First-principles data

Within r2SCAN+rVV10, AlAs2Cs2Li in Pmmn is found to have a cell volume (Z = 2) of 375.7 Å³. Li2SO4·H2O in P21 was studied in optB88-vdW, where its unit cell volume (20 atoms) equals 205.0 Å³. Within HSE06, Na2HgO2 in I4/mmm is found to have a unit cell volume of 156.3 Å³ and a number of formula units Z of 2. SiV in Pnma was studied in r2SCAN, where its volume of the unit cell equals 103.9 Å³, its number of formula units Z equals 4 and its volume per atom equals 12.98 Å³. Within r2SCAN+rVV10, AuB4N4Rb in Pmm2 is found to have a cell volume V (Z = 1) of 144.2 Å³. A-type lanthanum sesquioxide was studied in RPBE, where its unit cell volume equals 85.56 Å³ and its number of formula units Z equals 1. Lu2Se3 (lutetium sesquiselenide) in P21/m was studied in SevenNet-l3i5+D3(BJ) (machine-learned potential), where its conventional cell volume (10 atoms) equals 242.5 Å³. Within PBEsol, Cu4Pt in I4/m is found to have a conventional cell volume of 121.6 Å³, a number of formula units Z of 2 and a volume per atom of 12.16 Å³. Al2Bi2Sc5 in Cmce was studied in r2SCAN, where its volume of the conventional unit cell (Z = 4) equals 851.4 Å³ and its volume per atom equals 23.65 Å³. Mg(N3)2 (magnesium diazide) in Ama2 was studied in r2SCAN, where its cell volume V equals 559.4 Å³ and its number of formula units Z equals 4. Within PBEsol, Ba2Bi2O5 in P21/c is found to have a unit cell volume (Z = 2) of 330.6 Å³. Within optB86b-vdW, α-Zr in P63/mmc is found to have a cell volume of 45.64 Å³ and a number of atoms in the cell of 2. Within r2SCAN, Ga2O6SiZn in Aem2 is found to have a unit cell volume (Z = 8) of 804.8 Å³. Within MACE-MPA-0 (machine-learned potential), In3Rb2 in I4/mmm is found to have a unit cell volume of 778.5 Å³ and a number of formula units Z of 4. Within r2SCAN, AgAu2Cu in P4/mmm is found to have a cell volume of 63.80 Å³ and a number of atoms in the cell of 4. Within LDA, HfSiC2 in P63mc is found to have a unit cell volume of 102.4 Å³, a number of atoms in the cell of 8 and a volume per atom of 12.80 Å³. Nb2FeRu5B2 in P4/mbm was studied in r2SCAN, where its volume of the conventional unit cell equals 254.0 Å³ and its number of formula units Z equals 2. F6GeKLi in P312 was studied in r2SCAN, where its conventional cell volume equals 128.9 Å³ and its number of atoms in the cell equals 9. Within PET-OMat-S (machine-learned potential), C5Ge5Sn2 in Pm is found to have a cell volume (12 atoms) of 193.6 Å³ and a volume per atom of 16.14 Å³. ordered Sn0.5GeSi1.5C in Cm was studied in MACE-MPA-0 (machine-learned potential) (remark: doubtful: it relaxed to a cell whose proportions differ from the given one's by over 8%), where its cell volume equals 540.2 Å³ and its number of atoms in the cell equals 32. Within r2SCAN+rVV10, ordered Ba0.5Sr1.5ErNbO6 in Cm is found to have a unit cell volume (40 atoms) of 563.6 Å³ and a volume per atom of 14.09 Å³. Within r2SCAN, Rh2V in Cmcm is found to have a volume of the unit cell of 162.8 Å³ and a number of formula units Z of 4. Ta5Ru in C2/m was studied in r2SCAN, where its unit cell volume equals 205.7 Å³, its number of atoms in the cell equals 12 and its volume per atom equals 17.14 Å³. Cl6Li2Pb in P-31m was studied in r2SCAN+rVV10, where its volume of the conventional unit cell (Z = 1) equals 206.7 Å³. Ge3SiSr in I4mm was studied in PBEsol+D3(BJ), where its conventional cell volume (Z = 2) equals 204.3 Å³ and its volume per atom equals 20.43 Å³. Within PBE, BiScO3 (bismuth scandium oxide) in R3m is found to have a volume of the conventional unit cell (hexagonal axes, Z = 3) of 226.4 Å³ and a volume per atom of 15.09 Å³. CuCrO2 in R-3m was studied in r2SCAN+U+rVV10, where its unit cell volume (hexagonal axes) equals 129.8 Å³ and its number of atoms in the cell equals 12. 4H diamond (carbon) in P63/mmc was studied in LDA, where its unit cell volume (8 atoms) equals 44.12 Å³ and its volume per atom equals 5.515 Å³. AlTi6W5 in Immm was studied in r2SCAN, where its unit cell volume (Z = 2) equals 384.3 Å³. Within r2SCAN, Ac3GeS2 in C2/c is found to have a volume of the unit cell of 741.6 Å³, a number of atoms in the cell of 24 and a volume per atom of 30.90 Å³. Within r2SCAN+rVV10, HfPb2Se4 in Pbam is found to have a conventional cell volume of 389.3 Å³, a number of formula units Z of 2 and a volume per atom of 27.81 Å³. Within rev-vdW-DF2, AgCu3Hf2Sc2 in I4mm is found to have a volume of the unit cell (Z = 2) of 282.2 Å³.